Simulation summary

| formula | symmetry | case | measured | functional | result |
|---|---|---|---|---|---|
| rhombohedral Sc$_{2}$Se$_{3}$ | R$\bar{3}$m | - | Sc2Se3 (Fddd): band gap 2.13 eV | DFT-HSE06 | calculated E$_{g}$ (direct) 2.72 eV; calculated energy gap including spin-orbit interaction 1.92 eV |
| monoclinic Tl$_{4}$In$_{3}$AlS$_{8}$ | Cc | - | - | DFT-HSE06 | calculated E$_{g}$ (direct) 2.51 eV |
| Ag3HgF7 | Cm | - | - | DFT-HSE06 | calculated E$_{g}$ (direct) 0.51 eV |
| monoclinic Bi$_{2}$CuRhO$_{6}$ | P2$_{1}$/c | - | - | DFT-HSE06 | calculated E$_{g}$ (direct) 0.89 eV |
| CuPt-ordered GaAlAs$_{2}$ | - | - | - | DFT-HSE06 | calculated E$_{g}$ (direct) 1.72 eV; calculated energy gap including spin-orbit interaction 1.61 eV |
| triclinic Tl$_{3}$TiOF$_{5}$ | P1 | - | - | DFT-HSE06 | calculated E$_{g}$ (direct) 4.92 eV; calculated energy gap including spin-orbit interaction 4.60 eV; calculated lowest direct bandgap including spin-orbit interaction 4.76 eV |
| Cs2In2(Te4O10)(TeO3)2 | P-1 | on the r2SCAN structure | - | G0W0 from HSE06 | calculated E$_{g}$ (direct) 5.63 eV |
| monoclinic Ag$_{3}$VO$_{4}$ | C2/c | - | - | BEEF-vdW | calculated E$_{g}$ (direct) 1.40 eV |
| rhombohedral Ag$_{3}$BiO$_{3}$ | R3c | - | - | DFT-HSE06 | calculated E$_{g}$ (direct) 2.78 eV |
| orthorhombic NiV$_{2}$(NH$_{3}$)$_{2}$O$_{6}$ | Pnma | - | - | DFT-HSE06 | calculated E$_{g}$ (direct) 3.04 eV |
| tetragonal RbLiHgSe$_{2}$ | I$\bar{4}$m2 | - | - | DFT-HSE06 | calculated E$_{g}$ (direct) 1.57 eV; calculated energy gap including spin-orbit interaction 1.50 eV; calculated lowest direct bandgap including spin-orbit interaction 1.50 eV |
| monoclinic SrMnSn$_{2}$Br$_{8}$ | P2/m | - | - | DFT-HSE06 | calculated E$_{g}$ (direct) 3.21 eV; calculated energy gap including spin-orbit interaction 3.11 eV |
| monoclinic CaTiOsO$_{6}$ | C2 | - | - | DFT-HSE06 | calculated E$_{g}$ (direct) 1.51 eV |
| monoclinic Sr$_{2}$LaUS$_{6}$ | P2$_{1}$/c | - | - | DFT-HSE06 | calculated E$_{g}$ (direct) 2.62 eV |
| triclinic YWN$_{2}$ | P$\bar{1}$ | - | - | DFT-HSE06 | calculated E$_{g}$ (direct) 0.82 eV; calculated energy gap including spin-orbit interaction 0.41 eV |
| monoclinic AgCd$_{2}$GaSe$_{2}$S$_{2}$ | Cm | - | - | r2SCAN+rVV10 | calculated E$_{g}$ (direct) 0.40 eV |